compound	symmetry	system	theory	remark	result
Mo₂N (100) (anti-anatase structure) covered by Cu (001)	-	-	r2SCAN+rVV10	-	interfacial cleavage energy 2.97 J/m2; effective work of adhesion min(W_sep, 2γ_metal) 2.97 J/m2; Young's contact angle 61.9 deg; interfacial distance 2.05 Å
Au₂Ba₂Sn	C2/m	-	SCAN+rVV10	-	density of electronic states g(E) within roughly 0.4 eV on either side of the Fermi level 0.402 states/eV per atom
MoNO₇Se	P1̄	-	r2SCAN+rVV10	-	atomic volume 14 Å³/atom
Ag₂O₃Sr	Pmmn	-	DFT-r2SCAN	-	perceptual lightness L* 71; CIE a* -3; CIELAB b* 9; CIE 1976 a,b chroma 9
Ho₂Se₃	Fddd	-	r2SCAN+rVV10	-	valence-band separation Ev1 − Ev2 0.00 eV
AlIrTh	P6̄2m	neutral thorium vacancy, Th-rich	DFT-r2SCAN	-	E_f (unrelaxed) 4.50 eV
Ga₂MgS₄	I4̄	-	DFT-r2SCAN	-	mh (∥ ab) 1.7 m0; mh* along c 1.5 m0
Cu₂Pd₆Sb	C2/m	-	DFT-r2SCAN	-	Sb NQCC (absolute value) 62.6 MHz; highest Sb NQR frequency 18.7 MHz
NbMoIr2	P4/mmm	-	DFT-r2SCAN	-	imaginary part of the interband dielectric function at 0.5 eV 32; imaginary part of the interband dielectric function at 0.75 eV 23; imaginary part of the interband dielectric function at 1 eV 20; imaginary part of the interband dielectric function at 1.25 eV 24; imaginary part of the interband dielectric function at 1.5 eV 22; imaginary part of the interband dielectric function at 2 eV 28
GaSc₂Zn₁₆	R3m	-	DFT-r2SCAN	metallic, and in good metals electrons carry most of the heat	Pugh's ratio B/G 1.62; longitudinal acoustic velocity 5.02 km s⁻¹; transverse sound velocity 2.92 km s⁻¹; average sound velocity 3.24 km s⁻¹; θD 392 K; κph,min 0.99 W m⁻¹ K⁻¹
IrPt₆Rh₅	Immm	-	DFT-r2SCAN	-	imaginary part of the interband dielectric function at 0.5 eV 120; imaginary part of the interband dielectric function at 0.75 eV 72; imaginary part of the interband dielectric function at 1 eV 54; imaginary part of the interband dielectric function at 1.25 eV 44; imaginary part of the interband dielectric function at 1.5 eV 37; imaginary part of the interband dielectric function at 2 eV 25
BaPdTeO6	P312	N on O's site	r2SCAN with HSE06 band edges	-	luminescence band width at room temperature for capture of a hole by the defect with charge -1 0.52 eV
CaI₆Pb₂	R3̄m	-	r2SCAN+rVV10	-	Pb 6s PDOS per atom integrated over occupied states 2.0; VBM-referenced center of mass of the occupied Pb 6s partial DOS -6.84 eV; Pb 6p PDOS per atom integrated over occupied states 1.6; I 5p PDOS per atom integrated over occupied states 5.4; VBM-referenced center of mass of the occupied I 5p partial DOS -1.57 eV
orthorhombic B₂Os	Pmmn	-	DFT-r2SCAN	-	intensity reflection coefficient at 450 nm 46 %; intensity reflection coefficient at 550 nm 56 %; intensity reflection coefficient at 633 nm 52 %; intensity reflection coefficient at 650 nm 51 %
Br₁₂Cs₄MnSb₂	R3̄m	-	r2SCAN+U+rVV10	-	effective mass of conduction electrons within the a–b plane 0.45 m0; me*[001] 0.60 m0
TcNi	P4/mmm	-	DFT-r2SCAN	-	formation enthalpy 0.2 eV atom⁻¹